DFT results

[a learned potential, on slabs that it relaxed and DFT didn't] hexagonal Nb6Ba3Si4O26 (space group P-62m): weighted surface energy ⟨γ⟩ from the Wulff construction (slabs optimised with an ML potential, not with DFT) = 1.42 J m⁻², area fraction of the dominant facet family in the Wulff shape (MLIP-relaxed slabs, no DFT relaxation) = 71 %, Wulff shape flatness (MLIP-relaxed slabs, no DFT relaxation) = 1.16, Wulff shape elongation (MLIP-relaxed slabs, no DFT relaxation) = 1, equilibrium morphology sphericity (slabs optimised by ML potential, not by DFT) = 0.93
[a learned potential, on slabs that it relaxed and DFT didn't] orthorhombic GaZn3NaSe5 (space group P212121): weighted surface energy ⟨γ⟩ from the Wulff construction (slabs optimised with an ML potential, not with DFT) = 0.51 J m⁻², area fraction of the dominant facet family in the Wulff shape (MLIP-relaxed slabs, no DFT relaxation) = 30 %, Wulff shape flatness (MLIP-relaxed slabs, no DFT relaxation) = 1.1, Wulff shape elongation (MLIP-relaxed slabs, no DFT relaxation) = 1, equilibrium morphology sphericity (slabs optimised by ML potential, not by DFT) = 0.94